Task: estimate the HSE12s result for monoclinic Nb4Co5Ir3 (P2/m, #10) (remark: another spin order may be lower).
Answer: net magnetic moment 10.91 μB per formula unit